Calculated properties

At the r2SCAN meta-GGA level, TaNb6Mo (space group Cmmm) shows a mean Bader basin volume (Ta) of 18.9 Å³, a mean Bader basin volume (Nb) of 17.1 Å³ and a mean Bader basin volume (Mo) of 19.6 Å³.

According to r2SCAN meta-GGA, Ga3ZnMg4Ba2 (space group #115) has a permittivity at 633 nm (ε1) of -2.5 and a permittivity at 633 nm (ε2) of 10.

At the r2SCAN meta-GGA level, Sn2In6Zn (space group #12) shows a plasma frequency of 7.35 eV, a rms Fermi velocity of 11.1 ×10⁵ m/s, a resistivity times mean free path of 10.7 ×10⁻¹⁶ Ω m², a lowest plasma frequency of 6.62 eV, a highest plasma frequency of 8.13 eV and a resistivity times mean free path along best axis of 9.12 ×10⁻¹⁶ Ω m².

According to HSE06 hybrid DFT, a selenium self-interstitial (Se_{i}) in AgYSe2 (space group #19) (remark: further charges may be stable) has a transition level above valence band (0/-1) of 1.54 eV and a transition level below conduction band (0/-1) of 0.51 eV.